HSE06 gives NdLa$_{3}$O$_{6}$ (R$\bar{3}$, rhombohedral) (remark: 4f levels left out) a computed minimum direct band gap of 5.11 eV and a computed fundamental gap including spin–orbit effects of 5.08 eV.

r2SCAN+U+rVV10 gives KCu2TeCl8 (P-1) a principal component of the electric field gradient at the potassium site of -2.04 ×10²¹ V/m², an electric field gradient asymmetry η at the potassium nucleus of 0.27, a modulus of the potassium nuclear quadrupole coupling e²Qq/h of 2.97 MHz, a maximum potassium nuclear quadrupole resonance (NQR) frequency of 1.50 MHz, a principal component of the electric field gradient at the copper site of -6.75 ×10²¹ V/m² and an electric field gradient asymmetry η at the copper nucleus of 0.37.

r2SCAN predicts that MoGaAl (P-1) has a number of 4d electrons per molybdenum atom in filled states of 5.5, an occupied Mo 4d band centre relative to E$_{F}$ of -2.15 eV, a number of 4s electrons per gallium atom in filled states of 1.0, an occupied Ga 4s band centre relative to E$_{F}$ of -6.84 eV, a number of 4p electrons per gallium atom in filled states of 2.1 and an occupied Ga 4p band centre relative to E$_{F}$ of -3.75 eV.

r2SCAN predicts that Ca2FeIr2 (Immm) has a density of states at the Fermi level with spin-orbit coupling of 0.77 per eV per atom and a cohesive energy with SOC of 4.66 eV per atom.

r2SCAN+rVV10 predicts that LaCa$_{2}$BaTe$_{4}$ (P2/m, monoclinic) has an elastic tensor component C$_{46}$ of 14.4 GPa.

r2SCAN gives PdNiY (Imma, orthorhombic) a small-sphere absorption in water over the 400–700 nm range of 16 μm²/μm³ and a small-sphere absorption in water over the 700–1350 nm range of 4.2 μm²/μm³.

HSE06 gives Al$_{2}$Mo$_{3}$V$_{3}$C$_{4}$ (P3m1, trigonal) (remark: doubtful: it includes the strain energy of another functional's geometry) a formation enthalpy of -0.32 eV per atom.

r2SCAN predicts that ZnPdTb (P$\bar{6}$2m, hexagonal) has a principal component of the electric field gradient at the zinc site of 1.16 ×10²¹ V/m², an electric field gradient asymmetry η at the zinc nucleus of 0.94, a modulus of the zinc nuclear quadrupole coupling e²Qq/h of 3.42 MHz and a maximum zinc nuclear quadrupole resonance (NQR) frequency of 0.912 MHz.

HSE06 predicts that AlCuAgNi (Pmmm, orthorhombic) has a density of states N(E) averaged over approximately E$_{F}$ ± 0.2 eV of 0.292 states/eV per atom and a mean Fermi velocity ⟨v$_{F}$⟩ of 8.871 10⁵ m/s.

r2SCAN predicts that Sc4CoCu2Al (R-3m) has a saturation magnetic polarisation J$_{s}$ of 0.001 T and an electron spin polarisation at ε$_{F}$ of -14 %.

r2SCAN+rVV10 predicts that a cubic GaN(100)/ScN(100) junction has a work of separation per unit area of 2.11 J/m2, a minimum distance across the interface d$_{min}$ of 1.93 Å and a dipole-induced potential shift at the interface of 0.56 eV.

r2SCAN gives CaP (P$\bar{6}$2m, hexagonal) (remark: signs depend on the cell's orientation) a r$_{11}$^el of 0.36 pm/V.

r2SCAN predicts that NiSrAs (P$\bar{6}$m2, hexagonal) has a Sr 4d partial density of states at the Fermi level per eV per Sr atom of 0.24, a Ni 3d partial density of states at the Fermi level per eV per Ni atom of 1.00, an As 4s partial density of states at the Fermi level per eV per As atom of 0.019 and an As 4p partial density of states at the Fermi level per eV per As atom of 0.50.

r2SCAN predicts that Zn$_{6}$Sm$_{2}$Ge$_{3}$ (10$\bar{1}$0) (P$\bar{6}$2m, hexagonal) (top layer a half-occupied layer of Zn$_{2}$Ge, then Zn) has a surface energy σ of 1.27 J/m2.

r2SCAN+U gives NiSbO$_{2}$ (C222$_{1}$, orthorhombic) a distance to the convex hull of 295 meV/atom, a D$_{calc}$ of 6.35 g/cm³ and a SOC-corrected formation energy of -0.963 eV per atom.

r2SCAN gives the (1-10) surface of Ni7PtSi8 (P-1) (no spin) a surface energy σ of 1.83 J/m2.

r2SCAN+rVV10 with HSE06 band edges predicts that I4/mmm Bi2O2Se(103) on Pa-3 PtAs2(110) has a valence band offset ΔE$_{v}$ (positive if lower in the substrate) of -0.619 eV and a conduction band offset ΔE$_{c}$ (positive if lower in the substrate) of -0.386 eV.

PET-MAD-S 1.6 (machine-learned potential) gives La2GaAl2Ge (P-6m2) a lowest zone-center optical phonon frequency (negative if imaginary) of -50.48 1/cm.

r2SCAN+rVV10 with HSE06 band edges gives a film of Bi$_{2}$O$_{2}$Se(112) on c-BN(110) a valence band offset ΔE$_{v}$ (positive if lower in the substrate) of 2.74 eV.

r2SCAN+rVV10 predicts that Ge–Se glass (12 at.% Ge and 88 at.% Se) (remark: a learned potential made the glass) has a material density of 4.194 g/cm³, a Young modulus of 11.575 GPa, an average CN of 2.237, an average bond length of 2.367 Å and a formation energy of -0.017 eV per atom.

HSE06 predicts that the Sn$_{Ti}$ defect (site 2 of 3) in ordered Zr$_{0.5}$Ti$_{0.5}$N (C2, monoclinic) (1 in 8) has a density of states N(E) averaged over approximately E$_{F}$ ± 0.4 eV of 0.316 states/eV per atom.

r2SCAN+rVV10 gives InBi$_{2}$Rb$_{3}$S$_{6}$ (C2/m, monoclinic) a CBM effective mass of 0.35 m_e.

HSE06 + spin-orbit coupling gives p-type carriers in SrGe$_{2}$O$_{5}$ (P$\bar{1}$, triclinic) a Seebeck coefficient at 600 K and a carrier concentration of 1e+18 cm⁻³ of 777 μV/K, a Seebeck coefficient at 600 K and a carrier concentration of 1e+19 cm⁻³ of 579 μV/K, a Seebeck coefficient at 600 K and a carrier concentration of 1e+20 cm⁻³ of 380 μV/K and a Seebeck coefficient at 600 K and a carrier concentration of 1e+21 cm⁻³ of 182 μV/K.

r2SCAN gives NaKRbH$_{3}$ (P2$_{1}$/m, monoclinic) an electron m* at 23° relative to the a axis of 0.45 m_e, a b-axis electron effective mass of 0.72 m_e and an electron m* at 4° relative to [101] of 0.76 m_e.

r2SCAN+rVV10 predicts that PaAgRbTe$_{3}$ (Cmcm, orthorhombic) has a magnetization M of 0.00 μB/atom.

r2SCAN+rVV10 predicts that a ScPt(110)/MgO(100) junction has a minimum distance across the interface d$_{min}$ of 2.23 Å and a dipole-induced potential shift at the interface of 1.88 eV.

r2SCAN+rVV10 predicts that ZrSrAs$_{2}$ (R$\bar{3}$m, rhombohedral) has a Sr 4d partial density of states at the Fermi level per eV per Sr atom of 0.085, a Zr 4d partial density of states at the Fermi level per eV per Zr atom of 0.17, an As 4s partial density of states at the Fermi level per eV per As atom of 0.001 and an As 4p partial density of states at the Fermi level per eV per As atom of 0.095.

r2SCAN predicts that TaLa$_{6}$O$_{12}$ (R$\bar{3}$, rhombohedral) (remark: may be too low, without LO-TO splitting) has a high-frequency edge of the phonon DOS of 696 1/cm.

PBEsol gives InGa2PAs2 (I-4m2) a lowest zone-center optical phonon frequency (negative if imaginary) of 55.08 1/cm, a mean κ$_{lat}$ (T = 300 K) of 16.88 W/(m K), a lattice contribution to the thermal conductivity normal to the c axis at room temperature of 18.21 W/(m K) and an average κ$_{L}$ at room temperature (isotopically pure) of 17.00 W/(m K).

WC predicts that a 2D slab of ordered Sn$_{0.5}$Ge$_{0.5}$Se$_{2}$ has a computed largest gap near E$_{F}$ of 0.325 eV and a computed HOMO-LUMO gap of 0.325 eV.

r2SCAN gives the (011) surface of ZnScInS4 (Imma) (ending in half a plane of In over Zn, from the bulk band edges) a VBM depth below vacuum of 5.55 eV.

r2SCAN+rVV10 predicts that C10H14MnO9 (P-1) has a number of 3d electrons per manganese atom in filled states of 5.2, an occupied Mn 3d band centre relative to the VBM of -1.88 eV, a number of 1s electrons per hydrogen atom in filled states of 0.5, an occupied H 1s band centre relative to the VBM of -7.62 eV, a number of 2p electrons per carbon atom in filled states of 2.5 and an occupied C 2p band centre relative to the VBM of -6.51 eV.